Calculated properties

## N-phase NaNbO3
MACE-MPA-0 (machine-learned potential) results
cell volume V (hexagonal axes): 378.1 Å³
number of atoms in the cell: 30
volume per atom: 12.60 Å³

## zinc-blende ZnS (F-43m)
PBEsol+D3 results
cell volume V (Z = 4): 149.6 Å³

## wurtz-stannite Cu2ZnGeTe4
r2SCAN results
cell volume V: 434.4 Å³
number of atoms in the cell: 16

## rhombohedral Ca2Au3Si (R-3m)
vdW-DF2 results
cell volume V (hexagonal axes, 18 atoms): 410.2 Å³

## monoclinic W2Mo2Se7Te (Pm)
PBE+D3(BJ) results
cell volume V: 244.4 Å³
number of formula units Z: 1

## face-centered cubic Al
PBEsol results
cell volume V: 64.61 Å³
number of atoms in the cell: 4

## TaSn (R-3m)
r2SCAN results
cell volume V (hexagonal axes, Z = 39): 1597 Å³
volume per atom: 20.47 Å³

## hexagonal Lu3CuS3Te2 (P-62m)
PBEsol results
cell volume V: 313.9 Å³
number of atoms in the cell: 9

## HfTiGe2Si2 (F222)
PBE results
cell volume V (24 atoms): 387.9 Å³

## cubic Ti3SnC (Pm-3m)
HSE06 results
cell volume V (5 atoms): 74.39 Å³

## monoclinic Ag2Ga2Se3S (C2)
LDA results
cell volume V (16 atoms): 364.7 Å³

## tetragonal Na2Ge2Cl3Br3 (P-4m2)
PBEsol results
cell volume V (10 atoms): 291.0 Å³

## tetragonal MgPt2Ga (P4/mmm)
r2SCAN results
cell volume V (4 atoms): 60.56 Å³
volume per atom: 15.14 Å³

## orthorhombic NbPd2 (Immm)
HSE12s results
cell volume V: 92.29 Å³
number of atoms in the cell: 6
volume per atom: 15.38 Å³

## trigonal SrZnAsH (P3m1)
r2SCAN results
cell volume V: 74.20 Å³
number of formula units Z: 1
volume per atom: 18.55 Å³

## trigonal Cs2SnF6 (P-3m1)
PET-MAD-S 1.6 (machine-learned potential) results
cell volume V (9 atoms): 172.0 Å³

## tetragonal YPtAl6 (P4/mmm)
r2SCAN results
cell volume V: 150.4 Å³
number of formula units Z: 1
volume per atom: 18.80 Å³

## tetragonal CoNi2Fe (I-4m2)
PBEsol results
cell volume V (8 atoms): 84.55 Å³

## monoclinic Ba2V3O9 (P21)
r2SCAN+rVV10 results
cell volume V: 406.4 Å³
number of atoms in the cell: 28

## orthorhombic Mo4W3Al (Pmmm)
HSE06 results
cell volume V (Z = 1): 123.6 Å³

## monoclinic PtSc2S4 (C2/c)
r2SCAN+rVV10 results
cell volume V (Z = 4): 559.7 Å³

## TiRu4Ga5 (P-3m1)
r2SCAN results
cell volume V (10 atoms): 156.4 Å³
volume per atom: 15.64 Å³

## triclinic Al3Ga5Te2Se2S4 (P1)
LDA results
cell volume V: 397.8 Å³
number of atoms in the cell: 16

## tetragonal Cs2ZnTiTe4 (I-42m)
PET-OMat-S (machine-learned potential) results
cell volume V (16 atoms): 622.3 Å³
volume per atom: 38.89 Å³

## tetragonal TiTaCN (P4/mmm)
MACE-MPA-0 (machine-learned potential) results
cell volume V: 41.34 Å³
number of atoms in the cell: 4

## rhombohedral Sn4Ge3Si3 (R3m)
SevenNet-0 (machine-learned potential) results
cell volume V (hexagonal axes): 817.2 Å³
number of formula units Z: 3

## trigonal ZrMo2O8 (P-3m1)
PET-OMat-S+D3(BJ) (machine-learned potential) results
cell volume V: 182.6 Å³
number of formula units Z: 1

## tetragonal CsBiTe4 (P4/nbm)
r2SCAN+rVV10 results
cell volume V: 460.1 Å³
number of formula units Z: 2

## rhombohedral HgGaSbTe (R3m)
r2SCAN+rVV10 results
cell volume V (hexagonal axes): 376.1 Å³
number of formula units Z: 3

## orthorhombic SrZnGa2Sn (Imm2)
LDA results
cell volume V: 214.4 Å³
number of atoms in the cell: 10

## In6NP4As (R3)
LDA results
cell volume V (hexagonal axes): 839.4 Å³
number of atoms in the cell: 36

## tetragonal In2CdF4 (I4/mmm)
rVV10 results
cell volume V: 245.2 Å³
number of atoms in the cell: 14
volume per atom: 17.51 Å³